Calculated properties

| Compound | Space group | Method | Unit cell volume [Å³] | Number of atoms in the cell | Volume per atom [Å³] |
|---|---|---|---|---|---|
| OsGe₂ | C2/m | r²SCAN-L | 191.4 | 12 | 15.95 |